Within DFT (r2SCAN), tetragonal CaIr₂Ge₂ (space group P4/nmm) is found to have an energy above hull of 41 meV/atom, a cohesive energy of 5.51 eV/atom, a states at Fermi level of 0.40 per eV per atom, an unenhanced Sommerfeld coefficient of 4.70 mJ/(mol K²), a density of 10.53 g/cm³ and a formation energy with spin-orbit coupling of -0.678 eV/atom.
Ta2Co5ZnB2 (space group P4/mbm) was studied in DFT (r2SCAN), where its energy above hull equals 43 meV/atom, its cohesive energy equals 5.68 eV/atom, its states at Fermi level equals 0.50 per eV per atom, its unenhanced Sommerfeld coefficient equals 11.7 mJ/(mol K²), its density equals 11.36 g/cm³ and its formation energy with spin-orbit coupling equals -0.339 eV/atom.
Within DFT (r2SCAN), cubic MgHfIr₂ (space group Fm3̄m) is found to have an energy above hull of 0.0 meV/atom, a cohesive energy of 6.49 eV/atom, a states at Fermi level of 0.05 per eV per atom, an unenhanced Sommerfeld coefficient of 0.48 mJ/(mol K²), a density of 15.25 g/cm³ and a formation energy with spin-orbit coupling of -0.898 eV/atom.
HfMo3 (space group Immm) was studied in DFT (r2SCAN), where its energy above hull equals 69 meV/atom, its cohesive energy equals 5.87 eV/atom, its states at Fermi level equals 0.58 per eV per atom, its unenhanced Sommerfeld coefficient equals 5.48 mJ/(mol K²), its density equals 11.56 g/cm³ and its formation energy with spin-orbit coupling equals -0.059 eV/atom.